AgSn2Se3 (space group P-3m1), (11-20) surface by r2SCAN+rVV10 → workfunction 4.64 eV
NaCsPH (space group No. 156) by r2SCAN+rVV10 → ab-plane hole mass 1.7 m₀, c-axis hole effective mass 5.9 m₀
wadeite-type K2Si4O9, electron carriers by r2SCAN + SOC → thermopower S with 1e+18 carriers/cm³ at 600 K -484 uV/K, thermopower S with 1e+19 carriers/cm³ at 600 K -289 uV/K, thermopower S with 1e+20 carriers/cm³ at 600 K -117 uV/K
K2Nd(NO3)5·2H2O (space group No. 43) by r²SCAN → dNN(H–O) 0.97 Å, dNN(N–O) 1.22 Å, dNN(Nd–O) 2.57 Å, dNN(K–O) 2.73 Å
SnGeSi (space group No. 12), under biaxial strain of -2.4% in the (100) plane by r²SCAN (remark: without LO-TO splitting) → highest Γ-point phonon frequency 461 cm-1
CuAl5S8 (space group F-43m), (110) surface, ending in S (out of AlS2) over AlS (out of AlS2) and CuAl3S4 by r²SCAN → perpendicular relaxation of the outermost sulfur atoms away from the slab's central plane 0.03 Å
HfGeO4 (space group No. 141), temperature: 300 by r²SCAN → κL along the highest-κ direction at room temperature (r2SCAN, BTE) 14.35 W/(m K), average LTC at room temperature excluding isotope scattering, from r2SCAN Boltzmann transport calculations 13.04 W/(m K), 4-phonon to total scattering rate ratio for heat-carrying modes (phonon BTE, r2SCAN, 300 K) 4.2 %, phonon MFP at 50% of cumulative κL at room temperature from the Boltzmann transport equation with r2SCAN 48.9 nm, lattice thermal conductivity κa at room temperature from r2SCAN BTE calculations 12.24 W/(m K), lattice thermal conductivity along the b axis at room temperature (BTE, r2SCAN) 12.24 W/(m K)
TmFeO3 (space group P63cm) by r2SCAN+U → energy separation to the next valence band of the same spin 0.00 eV